According to r²SCAN+rVV10, (H3O)2Sr(SO4)2 (R-3) has an energy of formation of -1.59 eV/atom. According to DFT-r2SCAN, BaSr5O6 (Cmmm) has an energy of formation of -2.92 eV/atom.